First-principles data

compound  space group  theory  largest phase-matchable effective SHG coefficient at 1064 nm [pm/V]
ordered Hf₀.₅Zr₀.₅O₂  P-4m2  Miller's rule for second-harmonic generation (r2SCAN's χ⁽²⁾, scaled to HSE06's gap)  0.74